First-principles data

Formula	Space group	Method	Isochoric heat capacity (50 K) [J/(mol K)]	Isochoric heat capacity (100 K) [J/(mol K)]	Isochoric heat capacity (200 K) [J/(mol K)]	Isochoric heat capacity (298 K) [J/(mol K)]	Isochoric heat capacity (600 K) [J/(mol K)]	Isochoric heat capacity (1000 K) [J/(mol K)]	lab value
Zn2SnTe4	P-42m	r2SCAN+rVV10	82.6	135.1	162.4	169.4	172.9	174.3	-
monoclinic Ga2S3	-	r2SCAN	28.5	61.0	97.0	110.5	121.0	123.5	heat capacity = 25 cal/(mol K) (298 K)
PbCs2Cl6	Fm-3m, No. 225	r2SCAN+rVV10	108.0	168.3	206.1	215.1	222.3	223.2	-
BiAsS3	Pnma, No. 62	r2SCAN+rVV10	40.0	78.5	108.5	117.0	122.5	124.0	-
olivine-type Al2BeO4	-	r2SCAN	2.1	16.1	65.8	103.6	150.5	165.2	heat capacity = 106 J/(mol K) (298.78 K)
Nb2Te3	C2/m, No. 12	r2SCAN+rVV10	45.0	88.5	113.5	119.5	123.5	124.0	-
BiAsO4	I4_1/a, No. 88	r2SCAN	24.6	54.6	92.4	113.4	137.4	145.2	BiAsO4 (phase not stated): heat capacity = 121.12 J/(mol K) (298.15 K)
Th2PON	P3m1	r2SCAN	24.5	56.5	93.0	107.5	120.0	123.0	-